- Zr0.5Hf0.5O2 (P21/c), random alloy: DFT (r2SCAN) volume 11.7 Å³ per atom
- Pb$_3$Cu/amorphous ZrO$_2$: DFT (r2SCAN) (remark: a learned potential made the glass; this method failed a lab check: effective work function on HfO₂) effective work function 4.231 eV
- P4/mbm Ta3B2(110) on Pnma NdGaO3(100): r²SCAN+rVV10 shortest distance across 1.94 Å, interface dipole 0.478 eV
- HfCaNa$_2$O$_4$ (P2/m): r²SCAN with spin–orbit coupling valence spin splitting 0.00 meV, valence spin splitting coefficient α 0.00 eV Å, conduction spin splitting 0.00 meV, conduction spin splitting coefficient α 0.00 eV Å
- a-Ge–Se–S (6 at.% Ge, 37 at.% Se and 57 at.% S): r²SCAN with HSE06's shift (remark: a learned potential made the glass) refractive index at 1550 nm 2.262
- KAgO2 (Cmcm): G0W0+BSE binding energy of the lowest direct exciton 2.069 eV, energy of the lowest bright exciton 2.780 eV
- NpAuRbSe$_3$ (Cmcm): r²SCAN+rVV10 electrons per atom (filled shells, Rb 4p) 6.0, band centre from the valence band top (filled shells, Rb 4p) -10.77 eV, electrons per atom (filled shells, Au 5d) 9.6, band centre from the valence band top (filled shells, Au 5d) -3.73 eV, electrons per atom (filled shells, Np 6d) 2.4, electrons per atom (filled shells, Np 5f) 4.0
- bilayer with WSe$_2$ on top of ZrSe$_2$: r²SCAN+rVV10 with HSE06 band edges electron barrier from the lower sheet into the upper 1.35 eV